Calculated properties

formula, symmetry, theory, result
monoclinic KOH·H2O, No. 8, r2SCAN+rVV10, conventional cell volume (Z = 2) 123.0 Å³
trigonal Hg3STe2, No. 156, PET-OMAD-S (machine-learned potential), cell volume V (Z = 2) 377.4 Å³
stishovite (silicon dioxide), -, SevenNet-0 (machine-learned potential), unit cell volume 48.20 Å³; number of formula units Z 2
trigonal Cs3KCd2F9, No. 164, r2SCAN meta-GGA, unit-cell volume 288.0 Å³; number of formula units Z 1
hexagonal NbSnS2Se2, No. 187, DFT-LDA, unit cell volume 124.6 Å³; number of atoms in the cell 6
L10 PtZn, -, PET-OMAD-S (machine-learned potential), cell volume V 27.88 Å³; number of atoms in the cell 2; volume per atom 13.94 Å³
hexagonal ZrNiGa, No. 194, HISS+SOC, unit-cell volume (Z = 2) 94.54 Å³
trigonal GdLaO3, No. 156, DFT (PBEsol), volume of the conventional unit cell 74.59 Å³; number of atoms in the cell 5
HgHf2Ti, P4/mmm, r2SCAN meta-GGA, cell volume V (Z = 1) 81.11 Å³
trigonal GeSb4Se7, No. 164, r2SCAN+rVV10, unit cell volume 315.2 Å³; number of atoms in the cell 12; volume per atom 26.27 Å³
rhombohedral MgNi4O8, No. 166, HSE06 hybrid DFT, volume of the conventional unit cell (hexagonal axes) 404.0 Å³; number of atoms in the cell 39
tetragonal Y2RuPt3Al4, No. 115, r2SCAN meta-GGA, volume of the unit cell (10 atoms) 181.5 Å³
trigonal Cd5HgS4Se2, No. 156, Stillinger-Weber (force field), cell volume V (Z = 1) 309.7 Å³
Hf2TiNbN4, Pmn21, PET-OMAD-S (machine-learned potential), cell volume (Z = 2) 170.3 Å³
cubic Nb3W, No. 223, DFT (PBEsol), cell volume 138.6 Å³; number of formula units Z 2
rhombohedral Ti2Fe4GeC, No. 166, PET-OMat-S (machine-learned potential), conventional cell volume (hexagonal axes) 263.5 Å³; number of atoms in the cell 24
TiW2Al2, P4/mbm, DFT (PBEsol), unit cell volume (Z = 2) 152.2 Å³
Lu3Sb2Te3, I4/mmm, r2SCAN+rVV10, conventional cell volume (Z = 2) 455.5 Å³; volume per atom 28.47 Å³
monoclinic In2AlCrTe6, No. 15, r2SCAN+rVV10, unit cell volume 1223 Å³; number of atoms in the cell 40
La3AsS3, P21/m, DFT (PBEsol), cell volume V (14 atoms) 391.5 Å³
tetragonal In2S2Te, No. 109, r2SCAN meta-GGA, volume of the conventional unit cell (Z = 4) 644.4 Å³; volume per atom 32.22 Å³
tetragonal W2RhCo, No. 123, r2SCAN+rVV10, cell volume V 54.57 Å³; number of formula units Z 1
tetragonal ordered Ba0.5Ca0.5O, No. 123, DFT (PBEsol), cell volume V 70.47 Å³; number of atoms in the cell 4
monoclinic CoNiSi2, No. 4, DFT (PBE), unit-cell volume (Z = 2) 88.97 Å³